Calculated properties

BaPd2Sn2 in C2/m (+2.4% uniaxial strain along [100]) was studied in r2SCAN meta-GGA, where its maximum distance from Pd to its first-shell neighbors equals 2.995 Å and its mean transverse normal strain equals -0.662 %.